{"compound": "Nb3Au2", "space_group": "I4/mmm", "method": "DFT (r2SCAN)", "unit cell volume (10 atoms) [Å³]": 176.9}
{"compound": "ordered Ca2Ta0.5Nb0.5N3", "space_group": "C2", "method": "mBEEF", "unit cell volume (24 atoms) [Å³]": 317.7}
{"compound": "La2NiP2", "space_group": "I4/mmm", "method": "HSE12", "unit cell volume (10 atoms) [Å³]": 249.5, "volume per atom [Å³]": 24.95}
{"compound": "inverse perovskite LiBaF3", "method": "HSE06+D3", "unit cell volume [Å³]": 61.35, "number of formula units Z": 1}
{"compound": "LaMg2Ga6", "space_group": "P6/mmm", "method": "DFT (r2SCAN)", "unit cell volume [Å³]": 193.0, "number of atoms in the cell": 9, "volume per atom [Å³]": 21.45}
{"compound": "InF3", "space_group": "R-3c", "method": "r2SCAN0", "unit cell volume (hexagonal axes) [Å³]": 367.2, "number of formula units Z": 6}
{"compound": "Sr4SeS3", "space_group": "Pm-3m", "method": "OFR2", "unit cell volume [Å³]": 220.3, "number of formula units Z": 1, "volume per atom [Å³]": 27.54}
{"compound": "CuBiF4", "space_group": "R-3m", "method": "MS2", "unit cell volume (hexagonal axes, Z = 3) [Å³]": 250.3}
{"compound": "TiSi5C6", "space_group": "P3m1", "method": "r2SCAN+SOC", "unit cell volume [Å³]": 129.3, "number of formula units Z": 1}
{"compound": "Bi4As2S3", "space_group": "P-3m1", "method": "HSE06+D3", "unit cell volume [Å³]": 237.0, "number of formula units Z": 1}
{"compound": "SrSnSe2", "space_group": "R-3m", "method": "DFT (PBE)", "unit cell volume (hexagonal axes, Z = 3) [Å³]": 360.1}
{"compound": "OsSbS", "space_group": "Fdd2", "method": "r2SCAN+rVV10", "unit cell volume (48 atoms) [Å³]": 889.9}
{"compound": "InCuS2", "space_group": "P3m1", "method": "DFT-LDA", "unit cell volume [Å³]": 73.32, "number of formula units Z": 1}
{"compound": "ScNb2Mn3", "space_group": "P4/mmm", "method": "MACE-MPA-0 (machine-learned potential)", "unit cell volume [Å³]": 89.80, "number of formula units Z": 1}
{"compound": "Ba2BiScO6", "space_group": "Fm-3m", "method": "r2SCAN+rVV10", "unit cell volume (Z = 4) [Å³]": 583.2}
{"compound": "ScZr3Co4", "space_group": "Pmmm", "method": "DFT (r2SCAN)", "unit cell volume (Z = 1) [Å³]": 130.5}